Calculated properties

Q: What does PBEsol+SOC give for VCu3 in Fm-3m?
A: The density of states N(E) averaged over approximately EF ± 0.2 eV is 0.553 states/eV per atom.

Q: What does vdW-DF2 give for a (100) slab of Ge₂NdRu₂ in I4/mmm, no. 139 (thickness t = 4.2 Å)?
A: The density of states N(E) averaged over approximately EF ± 0.2 eV is 1.089 states/eV per atom.

Task: estimate the MS-PBEl result for Cd3HgSe4 in Pm-3m.
Answer: density of states N(E) averaged over approximately EF ± 0.2 eV 0.199 states/eV per atom

Task: estimate the HSE06 result for SrPd5 in P6/mmm.
Answer: density of states N(E) averaged over approximately EF ± 0.2 eV 0.617 states/eV per atom

Task: estimate the r2SCAN-L result for GeNi₂Ru₂Si₃Sr₂ in C2, no. 5.
Answer: density of states N(E) averaged over approximately EF ± 0.2 eV 0.379 states/eV per atom

Task: estimate the r2SCAN result for a (110) slab of Co₂NbV in P4/mmm, no. 123 (thickness t = 3.9 Å) (remark: doubtful).
Answer: density of states N(E) averaged over approximately EF ± 0.2 eV 1.170 states/eV per atom, spin polarisation in the vicinity of the Fermi level -13.35 % and maximum local spin moment 0.984 μB

Q: What does r2SCAN-L give for Fe₂Ni₃PtRe₄ in P4mm, no. 99?
A: The density of states N(E) averaged over approximately EF ± 0.2 eV is 0.959 states/eV per atom, the spin polarisation in the vicinity of the Fermi level is 7.04 % and the maximum local spin moment is 2.088 μB.

Q: What does optB88-vdW give for SnTa₃ in Pm3̄n, no. 223 (under 8 GPa)?
A: The density of states N(E) averaged over approximately EF ± 0.2 eV is 1.186 states/eV per atom.

Q: What does optB86b-vdW give for Ag (+3% (111) biaxial strain)?
A: The density of states N(E) averaged over approximately EF ± 0.2 eV is 0.270 states/eV per atom, the Fermi-surface average of vF is 14.10 10⁵ m/s, the orientationally averaged unscreened plasma frequency is 9.016 eV, the ħω_p,ab is 8.950 eV, the Drude plasma energy ħω_p along the c axis is 9.146 eV and the direction-averaged ρλ is 8.690 10⁻¹⁶ Ω m².
In the lab, unstrained Ag (Fm-3m) shows a plasma energy of 9.1 eV (Drude, interband term separate), a plasma energy of 9 eV and a plasma energy of 9.2 eV (Drude fit with constant interband permittivity).

Q: What does MS2 give for Sc2HfCu in P4/mmm?
A: The density of states N(E) averaged over approximately EF ± 0.2 eV is 1.033 states/eV per atom and the Fermi-surface average of vF is 2.757 10⁵ m/s.

Task: estimate the r2SCAN-L result for CoMo₂ in I4/mcm, no. 140.
Answer: density of states N(E) averaged over approximately EF ± 0.2 eV 1.112 states/eV per atom

Q: What does HSE06 give for ScW₄Zr in F4̄3m, no. 216 (-2.25% (111) biaxial strain)?
A: The density of states N(E) averaged over approximately EF ± 0.2 eV is 0.550 states/eV per atom, the strain energy Es is 22.40 meV atom⁻¹ and the average in-plane normal stress (+ tensile, − compressive) is -9.098 GPa.

Task: estimate the PBEsol result for MgSc2Cd in Fm-3m.
Answer: density of states N(E) averaged over approximately EF ± 0.2 eV 1.098 states/eV per atom, Fermi-surface average of vF 2.249 10⁵ m/s, orientationally averaged unscreened plasma frequency 2.662 eV and direction-averaged ρλ 17.56 10⁻¹⁶ Ω m²

Task: estimate the LDA (VWN) result for Al₃CuTi₂ in Cmmm, no. 65 (at the lattice parameters of Ti₂PtAl₃).
Answer: density of states N(E) averaged over approximately EF ± 0.2 eV 0.571 states/eV per atom

Q: What does r2SCAN give for AlCuNi in Cmcm, no. 63 (+2.4% (010) biaxial strain)?
A: The density of states N(E) averaged over approximately EF ± 0.2 eV is 0.289 states/eV per atom, the strain energy Es is 11.69 meV atom⁻¹ and the average in-plane normal stress (+ tensile, − compressive) is 6.428 GPa.

Q: What does r2SCAN give for BaLiSi in P63/mmc?
A: The density of states N(E) averaged over approximately EF ± 0.2 eV is 1.468 states/eV per atom, the orientationally averaged unscreened plasma frequency is 2.804 eV, the ħω_p,ab is 2.980 eV, the Drude plasma energy ħω_p along the c axis is 2.412 eV, the direction-averaged ρλ is 15.13 10⁻¹⁶ Ω m² and the in-plane ρ0 × λ (⊥ c) is 13.45 10⁻¹⁶ Ω m².